Calculated properties

According to r²SCAN, La7YCo3 [P3m1] has a unit cell volume (Z = 1) of 349.7 Å³.
According to PBEsol, Al₄As₂PSb [No. 39] has a unit cell volume of 758.7 Å³ and a number of atoms in the cell of 32.
At the MACE-MPA-0 (machine-learned potential) level, In₂Pd₃ [No. 164] shows a unit cell volume (Z = 1) of 98.39 Å³.
According to r²SCAN, O₆RuSbZn [No. 102] has a unit cell volume (Z = 2) of 198.7 Å³ and a volume per atom of 11.04 Å³.
At the SevenNet-l3i5 (machine-learned potential) level, GaHf₂Zn₂ [No. 127] shows a unit cell volume of 174.9 Å³ and a number of atoms in the cell of 10.
According to r²SCAN, FrRbK2Cl4 [P2/m] has a unit cell volume of 286.4 Å³ and a number of formula units Z of 1.
At the HSE06 level, Pt5Rh [P-62m] shows a unit cell volume of 89.96 Å³ and a number of formula units Z of 1.
At the MACE-MPA-0 (machine-learned potential) level, InO₂PZn₂ [No. 139] shows a unit cell volume of 179.9 Å³ and a number of atoms in the cell of 12.
At the PBEsol level, BaO₆RhTa [No. 149] shows a unit cell volume (Z = 1) of 136.3 Å³ and a volume per atom of 15.15 Å³.
At the rigid-ion Morse (force field) level, tetragonal perovskite BaO₃Ti (remark: doubtful) shows a unit cell volume (5 atoms) of 64.13 Å³.
According to r2SCAN+rVV10, ZrCoBi [F-43m] has a unit cell volume (12 atoms) of 234.0 Å³ and a volume per atom of 19.50 Å³.
At the r²SCAN level, Be3Zn3P4 [Pm] shows a unit cell volume (10 atoms) of 159.9 Å³.
At the r²SCAN level, Cu₅Ge₂Mn [No. 123] shows a unit cell volume of 102.0 Å³ and a number of atoms in the cell of 8.
At the RPBE level, Ga₂NP [No. 156] shows a unit cell volume (Z = 1) of 66.22 Å³.
According to SevenNet-0 (machine-learned potential), CoSnCl4F2 [P-1] has a unit cell volume (8 atoms) of 183.7 Å³.
According to PBEsol, CdCu₂GeSSe₃ [No. 8] has a unit cell volume (16 atoms) of 348.1 Å³.